Simulation summary

Task: estimate the r2SCAN+rVV10 result for KHC5O4S2 (P21/c, no. 14).
Answer: occupation n_3p per K atom 6.0, barycentre of the filled part of the K 3p band referenced to the valence band edge E_v -13.17 eV, occupation n_1s per H atom 0.4, barycentre of the filled part of the H 1s band referenced to the valence band edge E_v -10.58 eV, occupation n_2p per C atom 2.1 and barycentre of the filled part of the C 2p band referenced to the valence band edge E_v -6.66 eV

Task: estimate the r²SCAN result for Ba3GaO5 (I4/mcm, no. 140).
Answer: occupation n_2p per O atom 5.2 and O 2p-band center vs. E_F (occupied states) -1.24 eV

Task: estimate the r²SCAN result for K2Cr2HAsO10 (P32, no. 145).
Answer: occupation n_3p per K atom 6.0, barycentre of the filled part of the K 3p band referenced to the valence band edge E_v -10.35 eV, occupation n_3d per Cr atom 3.9, barycentre of the filled part of the Cr 3d band referenced to the valence band edge E_v -3.30 eV, occupation n_1s per H atom 0.3 and barycentre of the filled part of the H 1s band referenced to the valence band edge E_v -7.01 eV

Task: estimate the r2SCAN+rVV10 result for HgGa2Se3S (P1).
Answer: occupation n_5d per Hg atom 9.9, barycentre of the filled part of the Hg 5d band referenced to the valence band edge E_v -6.29 eV, occupation n_4s per Ga atom 1.0, barycentre of the filled part of the Ga 4s band referenced to the valence band edge E_v -7.18 eV, occupation n_4p per Ga atom 1.7 and occupation n_4p per Se atom 4.5

Q: What does r²SCAN give for LaAg8Al4 (I4/mmm, no. 139)?
A: The occupation n_3p per Al atom is 2.6 and the Al 3p-band center vs. E_F (occupied states) is -3.38 eV.

Task: estimate the r2SCAN+rVV10 result for As3Se4 (C2/m).
Answer: occupation n_4s per As atom 1.9, As 4s-band center vs. E_F (occupied states) -10.99 eV, occupation n_4p per As atom 2.8, occupation n_4p per Se atom 4.2 and Se 4p-band center vs. E_F (occupied states) -3.76 eV

Q: What does r2SCAN+rVV10 give for Lu2SnAt2 (R-3m, no. 166)?
A: The occupation n_5d per Lu atom is 1.9, the barycentre of the filled part of the Lu 5d band referenced to the valence band edge E_v is -2.81 eV, the occupation n_4f per Lu atom is 14, the barycentre of the filled part of the Lu 4f band referenced to the valence band edge E_v is -5.67 eV, the occupation n_5s per Sn atom is 1.3 and the barycentre of the filled part of the Sn 5s band referenced to the valence band edge E_v is -7.33 eV.

Q: What does r²SCAN give for La2Co5Zn12 (R-3m)?
A: The occupation n_5d per La atom is 3.1, the La 5d-band center vs. E_F (occupied states) is -2.24 eV, the occupation n_4f per La atom is 0.2, the La 4f-band center vs. E_F (occupied states) is -1.73 eV, the occupation n_3d per Co atom is 7.9 and the Co 3d-band center vs. E_F (occupied states) is -2.39 eV.

Q: What does r²SCAN give for Sc4SnGeC2 (P-6m2, no. 187)?
A: The occupation n_3d per Sc atom is 1.7, the occupation n_5s per Sn atom is 1.5, the Sn 5s-band center vs. E_F (occupied states) is -7.05 eV, the occupation n_5p per Sn atom is 2.9, the occupation n_4s per Ge atom is 1.6 and the Ge 4s-band center vs. E_F (occupied states) is -8.05 eV.

Q: What does r²SCAN give for Ag2FeGeSe4 (Pmn21, no. 31)?
A: The occupation n_4d per Ag atom is 9.8, the barycentre of the filled part of the Ag 4d band referenced to the valence band edge E_v is -3.65 eV, the occupation n_3d per Fe atom is 6.4, the barycentre of the filled part of the Fe 3d band referenced to the valence band edge E_v is -3.08 eV, the occupation n_4s per Ge atom is 1.3 and the barycentre of the filled part of the Ge 4s band referenced to the valence band edge E_v is -9.94 eV.

Task: estimate the r²SCAN result for SrCoZn3 (Pm-3m).
Answer: occupation n_3d per Co atom 8.3, Co 3d-band center vs. E_F (occupied states) -1.59 eV, occupation n_3d per Zn atom 10 and Zn 3d-band center vs. E_F (occupied states) -6.93 eV

Q: What does r²SCAN give for La2Au3Zn4Al (P-4m2, no. 115)?
A: The occupation n_3d per Zn atom is 10, the Zn 3d-band center vs. E_F (occupied states) is -7.48 eV, the occupation n_3p per Al atom is 2.9 and the Al 3p-band center vs. E_F (occupied states) is -2.72 eV.

Task: estimate the r²SCAN result for SrAg4Ga (Cmmm, no. 65).
Answer: occupation n_4d per Ag atom 9.8, Ag 4d-band center vs. E_F (occupied states) -5.04 eV, occupation n_4s per Ga atom 1.5, Ga 4s-band center vs. E_F (occupied states) -6.45 eV, occupation n_4p per Ga atom 3.0 and Ga 4p-band center vs. E_F (occupied states) -2.59 eV

Task: estimate the r2SCAN+rVV10 result for C10H23NO4 (P-1).
Answer: occupation n_2p per C atom 3.0, barycentre of the filled part of the C 2p band referenced to the valence band edge E_v -4.71 eV, occupation n_1s per H atom 0.6, barycentre of the filled part of the H 1s band referenced to the valence band edge E_v -5.38 eV, occupation n_2p per O atom 5.1 and barycentre of the filled part of the O 2p band referenced to the valence band edge E_v -2.53 eV

Task: estimate the r²SCAN result for La2Rh3CuAl4 (P-4m2, no. 115).
Answer: occupation n_3d per Cu atom 9.7, Cu 3d-band center vs. E_F (occupied states) -3.54 eV, occupation n_3p per Al atom 2.0 and Al 3p-band center vs. E_F (occupied states) -2.90 eV

Q: What does r2SCAN+rVV10 give for NH4Gd(C2O4)2·H2O (P2/c, no. 13)?
A: The occupation n_2p per N atom is 4.2, the barycentre of the filled part of the N 2p band referenced to the valence band edge E_v is -7.25 eV, the occupation n_1s per H atom is 0.4, the barycentre of the filled part of the H 1s band referenced to the valence band edge E_v is -7.33 eV, the occupation n_5d per Gd atom is 1.2 and the barycentre of the filled part of the Gd 5d band referenced to the valence band edge E_v is -3.95 eV.